Computed values

Formula  Space group  Theory  Remark  Result
Fe6ScGa2Ir3O18  P-31m  r²SCAN  -  conventional cell volume (30 atoms) 323.7 Å³
CdZnO2  P4/mmm  rev-vdW-DF2  -  unit cell volume (4 atoms) 49.10 Å³
Sr3As2  P-3m1  optB88-vdW  doubtful: it relaxed to a cell whose proportions differ from the given one's by over 8%  cell volume (5 atoms) 168.7 Å³; volume per atom 33.74 Å³
LiHgBiF6  P3  optB88-vdW  -  unit-cell volume (Z = 1) 114.9 Å³